First-principles data

We ran PBE0 on neutral interstitial As (Asᵢ) in AsSr₂ (I4/mmm) (30-atom cell) (remark: doubtful) and found that its total spin magnetic moment of the cell is 0.500 Bohr magnetons and its maximum local spin moment is 0.040 Bohr magnetons. We ran DFT (LDA) on Re on the Ge site (Re_Ge) in phenacite-type Ge₃N₄ (1 in 18) and found that its total spin magnetic moment of the cell is 1 Bohr magnetons and its maximum local spin moment is 0.324 Bohr magnetons. We ran TASK on Ge on the Ga site (Ge_Ga) in F₆GaK₂Li (Fm3̄m) (1 in 4) and found that its total spin magnetic moment of the cell is 0.998 Bohr magnetons and its maximum local spin moment is 0.509 Bohr magnetons. When S on the Br site (S_Br) (site 2 of 3) in a sheet of AlAuBr₃Cl (1 in 18) is calculated with DFT (PBEsol), the total spin magnetic moment of the cell is 1 Bohr magnetons and the maximum local spin moment is 0.353 Bohr magnetons. We ran DFT (PBEsol) on Te substituting for Br in KIBr2 (R-3m) (1 in 14) and found that its total spin magnetic moment of the cell is 1 Bohr magnetons and its maximum local spin moment is 0.357 Bohr magnetons. When Cu on the Co site (Cu_Co) (site 2 of 2) in Cl₂Co₃O₁₀Se₄ (C2/m) (1 in 6) is calculated with DFT (r2SCAN), the total spin magnetic moment of the cell is 16 Bohr magnetons and the maximum local spin moment is 2.659 Bohr magnetons. We ran DFT (PBEsol) on Sb substituting for S (site 1 of 4) in Mg2Pb5S7 (C2/m) (1 in 21) (remark: doubtful: the moment doesn't fit the electron count, so bands are partly filled on this k-mesh) and found that its total spin magnetic moment of the cell is 0.548 Bohr magnetons and its maximum local spin moment is 0.119 Bohr magnetons. When Zn on the Cr site (Zn_Cr) in Cl₆CrNaRb₂ (Fm3̄m) (1 in 4) is calculated with BEEF-vdW, the total spin magnetic moment of the cell is 8 Bohr magnetons and the maximum local spin moment is 2.613 Bohr magnetons.